Simulation summary

Na3LaAc2Te6 in C2/m, #12 / r²SCAN+rVV10 / Te 5s orbital occupancy per atom 1.7 / Te 5s-band center vs. VBM (occupied states) -9.68 eV / Te 5p orbital occupancy per atom 4.7 / Te 5p-band center vs. VBM (occupied states) -1.29 eV